{"compound": "Na2Y2SnS6", "space_group": "C2/m", "method": "r2SCAN", "electron occupation of the 4d subshell per yttrium atom": 1.7, "electron occupation of the 5s subshell per tin atom": 1.1, "Sn 5s-band center vs. VBM (occupied states) [eV]": -7.28, "electron occupation of the 5p subshell per tin atom": 1.9, "electron occupation of the 3p subshell per sulfur atom": 4.8, "S 3p-band center vs. VBM (occupied states) [eV]": -1.44}
{"compound": "C8H7KO2S", "space_group": "P21/c", "method": "r²SCAN+rVV10", "electron occupation of the 2p subshell per oxygen atom": 4.4, "O 2p-band center vs. VBM (occupied states) [eV]": -4.40, "electron occupation of the 3p subshell per sulfur atom": 4.5, "S 3p-band center vs. VBM (occupied states) [eV]": -1.23}
{"compound": "La2MgCo", "space_group": "C2/m", "method": "r2SCAN", "electron occupation of the 5d subshell per lanthanum atom": 2.5, "La 5d-band center vs. EF (occupied states) [eV]": -1.58, "electron occupation of the 4f subshell per lanthanum atom": 0.2, "La 4f-band center vs. EF (occupied states) [eV]": -1.25, "electron occupation of the 3d subshell per cobalt atom": 8.0, "Co 3d-band center vs. EF (occupied states) [eV]": -1.57}
{"compound": "ScPdGe", "space_group": "Pnma", "method": "r2SCAN", "electron occupation of the 3d subshell per scandium atom": 1.8, "Sc 3d-band center vs. EF (occupied states) [eV]": -2.04, "electron occupation of the 4d subshell per palladium atom": 9.2, "Pd 4d-band center vs. EF (occupied states) [eV]": -3.69, "electron occupation of the 4s subshell per germanium atom": 1.4, "Ge 4s-band center vs. EF (occupied states) [eV]": -9.08}
{"compound": "β-IrSn4", "method": "r2SCAN", "electron occupation of the 5d subshell per iridium atom": 8.2, "Ir 5d-band center vs. EF (occupied states) [eV]": -2.88, "electron occupation of the 5s subshell per tin atom": 1.5, "Sn 5s-band center vs. EF (occupied states) [eV]": -7.08, "electron occupation of the 5p subshell per tin atom": 2.4, "Sn 5p-band center vs. EF (occupied states) [eV]": -3.44}
{"compound": "Ho2Ni2Sn", "space_group": "P4/mbm", "method": "r2SCAN", "electron occupation of the 5p subshell per tin atom": 3.0, "Sn 5p-band center vs. EF (occupied states) [eV]": -2.85}
{"compound": "SrP2O6", "space_group": "P-1", "method": "r2SCAN", "electron occupation of the 3p subshell per phosphorus atom": 1.1, "P 3p-band center vs. VBM (occupied states) [eV]": -5.46, "electron occupation of the 2p subshell per oxygen atom": 5.0, "O 2p-band center vs. VBM (occupied states) [eV]": -2.62}
{"compound": "Zr3MnAl3Ge2", "space_group": "P-62m", "method": "r2SCAN", "electron occupation of the 4d subshell per zirconium atom": 3.2, "Zr 4d-band center vs. EF (occupied states) [eV]": -2.56, "electron occupation of the 3d subshell per manganese atom": 6.0, "Mn 3d-band center vs. EF (occupied states) [eV]": -1.86, "electron occupation of the 3p subshell per aluminum atom": 2.2, "Al 3p-band center vs. EF (occupied states) [eV]": -3.96}
{"compound": "C7H10N2O2", "space_group": "P-1", "method": "r²SCAN+rVV10", "electron occupation of the 2p subshell per carbon atom": 2.6, "C 2p-band center vs. VBM (occupied states) [eV]": -4.24, "electron occupation of the 1s subshell per hydrogen atom": 0.7, "H 1s-band center vs. VBM (occupied states) [eV]": -4.70, "electron occupation of the 2p subshell per oxygen atom": 4.7, "O 2p-band center vs. VBM (occupied states) [eV]": -2.87}
{"compound": "Y4GeSe3", "space_group": "Cmmm", "method": "r2SCAN", "electron occupation of the 4d subshell per yttrium atom": 2.1, "electron occupation of the 4s subshell per germanium atom": 1.3, "Ge 4s-band center vs. EF (occupied states) [eV]": -8.71, "electron occupation of the 4p subshell per germanium atom": 3.3, "Ge 4p-band center vs. EF (occupied states) [eV]": -2.20, "electron occupation of the 4p subshell per selenium atom": 4.6}
{"compound": "Th2Ta2O9", "space_group": "C2221", "method": "r2SCAN", "electron occupation of the 6d subshell per thorium atom": 1.3, "Th 6d-band center vs. VBM (occupied states) [eV]": -2.88, "electron occupation of the 5f subshell per thorium atom": 0.6, "Th 5f-band center vs. VBM (occupied states) [eV]": -1.70, "electron occupation of the 5d subshell per tantalum atom": 2.3, "Ta 5d-band center vs. VBM (occupied states) [eV]": -3.74}
{"compound": "CuInHfTe3", "space_group": "P21/m", "method": "r²SCAN+rVV10", "electron occupation of the 5s subshell per tellurium atom": 1.7, "Te 5s-band center vs. VBM (occupied states) [eV]": -11.70, "electron occupation of the 5p subshell per tellurium atom": 4.5, "Te 5p-band center vs. VBM (occupied states) [eV]": -3.27}
{"compound": "Ba3Zn2Ga3", "space_group": "C2/m", "method": "r2SCAN", "electron occupation of the 4p subshell per gallium atom": 3.0, "Ga 4p-band center vs. EF (occupied states) [eV]": -1.48}
{"compound": "Ba6Sb2I3Cl", "space_group": "C2/m", "method": "r²SCAN+rVV10", "electron occupation of the 5p subshell per barium atom": 6.0, "Ba 5p-band center vs. EF (occupied states) [eV]": -14.89, "electron occupation of the 5s subshell per antimony atom": 1.8, "Sb 5s-band center vs. EF (occupied states) [eV]": -8.83, "electron occupation of the 5p subshell per antimony atom": 5.0, "Sb 5p-band center vs. EF (occupied states) [eV]": -2.03}
{"compound": "La3Ga4Ge4", "space_group": "Immm", "method": "r2SCAN", "electron occupation of the 5d subshell per lanthanum atom": 2.1, "La 5d-band center vs. EF (occupied states) [eV]": -2.33, "electron occupation of the 4f subshell per lanthanum atom": 0.2, "La 4f-band center vs. EF (occupied states) [eV]": -1.49, "electron occupation of the 4s subshell per gallium atom": 1.1, "Ga 4s-band center vs. EF (occupied states) [eV]": -6.58}
{"compound": "BaMg4In", "space_group": "Cmcm", "method": "r2SCAN", "electron occupation of the 5p subshell per barium atom": 6.0, "Ba 5p-band center vs. EF (occupied states) [eV]": -13.75, "electron occupation of the 5s subshell per indium atom": 1.7, "In 5s-band center vs. EF (occupied states) [eV]": -5.55, "electron occupation of the 5p subshell per indium atom": 3.9, "In 5p-band center vs. EF (occupied states) [eV]": -1.74}
{"compound": "Tl3YbS3", "space_group": "P21/m", "method": "r²SCAN+rVV10", "electron occupation of the 6s subshell per thallium atom": 1.7, "Tl 6s-band center vs. VBM (occupied states) [eV]": -4.15, "electron occupation of the 6p subshell per thallium atom": 1.0, "electron occupation of the 5d subshell per ytterbium atom": 2.0, "electron occupation of the 4f subshell per ytterbium atom": 13.3, "Yb 4f-band center vs. VBM (occupied states) [eV]": -1.59}
{"compound": "Tl3CeY3Se8", "space_group": "R-3m", "method": "r²SCAN+rVV10", "electron occupation of the 6s subshell per thallium atom": 1.9, "Tl 6s-band center vs. VBM (occupied states) [eV]": -4.61, "electron occupation of the 6p subshell per thallium atom": 0.9, "electron occupation of the 5d subshell per cerium atom": 2.1, "electron occupation of the 4f subshell per cerium atom": 1.0, "Ce 4f-band center vs. VBM (occupied states) [eV]": -1.34}
{"compound": "KMg2FeAlSi3O12", "space_group": "P1", "method": "r²SCAN+U", "electron occupation of the 3p subshell per silicon atom": 0.9, "Si 3p-band center vs. VBM (occupied states) [eV]": -5.15, "electron occupation of the 2p subshell per oxygen atom": 5.2, "O 2p-band center vs. VBM (occupied states) [eV]": -2.95}
{"compound": "SmRhH6", "space_group": "R-3m", "method": "r2SCAN", "electron occupation of the 5d subshell per samarium atom": 1.8, "Sm 5d-band center vs. VBM (occupied states) [eV]": -3.30, "electron occupation of the 4d subshell per rhodium atom": 8.2, "Rh 4d-band center vs. VBM (occupied states) [eV]": -2.74, "electron occupation of the 1s subshell per hydrogen atom": 1.1, "H 1s-band center vs. VBM (occupied states) [eV]": -3.80}
{"compound": "C14H16BrNO4", "space_group": "P21", "method": "r²SCAN+rVV10", "electron occupation of the 2p subshell per carbon atom": 2.7, "C 2p-band center vs. VBM (occupied states) [eV]": -5.51, "electron occupation of the 1s subshell per hydrogen atom": 0.7, "H 1s-band center vs. VBM (occupied states) [eV]": -5.94, "electron occupation of the 2p subshell per oxygen atom": 4.5, "O 2p-band center vs. VBM (occupied states) [eV]": -4.34}
{"compound": "BaTa2O3(PO4)2", "space_group": "R-3m", "method": "r2SCAN", "electron occupation of the 2p subshell per oxygen atom": 5.0, "O 2p-band center vs. VBM (occupied states) [eV]": -2.73}
{"compound": "LaMgSi", "space_group": "C2/m", "method": "r2SCAN", "electron occupation of the 5d subshell per lanthanum atom": 2.4, "La 5d-band center vs. EF (occupied states) [eV]": -1.72, "electron occupation of the 4f subshell per lanthanum atom": 0.1, "La 4f-band center vs. EF (occupied states) [eV]": -1.49, "electron occupation of the 3p subshell per silicon atom": 3.3, "Si 3p-band center vs. EF (occupied states) [eV]": -2.26}
{"compound": "C2H8CdN4O8Re2S2", "space_group": "P21/c", "method": "r²SCAN+rVV10", "electron occupation of the 4d subshell per cadmium atom": 9.9, "Cd 4d-band center vs. VBM (occupied states) [eV]": -7.11, "electron occupation of the 5d subshell per rhenium atom": 3.9, "Re 5d-band center vs. VBM (occupied states) [eV]": -5.67, "electron occupation of the 2p subshell per carbon atom": 1.9, "C 2p-band center vs. VBM (occupied states) [eV]": -5.98}